Simulation summary

Calculations on Hg3SSe2 (space group Cc) with GAM yield a unit cell volume (24 atoms) of 748.5 Å³. Calculations on MgIn2PbCl6 (space group R3) with PET-MAD-S 1.6 (machine-learned potential) yield a unit cell volume (hexagonal axes, 30 atoms) of 876.5 Å³. Calculations on AlGa2N3 (space group Cc) with DFT (LDA) yield a unit cell volume of 260.0 Å³, a number of formula units Z of 4 and a volume per atom of 10.83 Å³. Calculations on Pd3AuBi8 (space group R-3) with r2SCAN+rVV10 yield a unit cell volume (hexagonal axes) of 936.7 Å³ and a number of formula units Z of 3. Calculations on In2BP3O12 (space group P6_3/m) with SCAN yield a unit cell volume of 451.1 Å³ and a number of formula units Z of 2. With PW91, we obtain for ZrGeO4 (space group Cmmm) a unit cell volume (12 atoms) of 137.3 Å³. Calculations on CsYTe3O8 (space group R-3) with DFT (LDA) yield a unit cell volume (hexagonal axes) of 1272 Å³ and a number of formula units Z of 6. With DFT-r2SCAN, we obtain for Sr12Ag5In (space group Immm) a unit cell volume of 1372 Å³ and a number of atoms in the cell of 36. With MACE-MPA-0 (machine-learned potential), we obtain for Sr3SiO (space group Pnma) a unit cell volume (Z = 4) of 512.8 Å³. With DFT-r2SCAN, we obtain for Ti3Ge2 (space group P4/mbm) a unit cell volume (Z = 2) of 159.9 Å³. Calculations on Sn2Hg3Se2Te3 (space group C2/m) with PET-OMat-S (machine-learned potential) yield a unit cell volume of 574.0 Å³, a number of formula units Z of 2 and a volume per atom of 28.70 Å³. With PBE+U, we obtain for HgCoVO4 (space group Cmcm) a unit cell volume of 364.6 Å³ and a number of atoms in the cell of 28.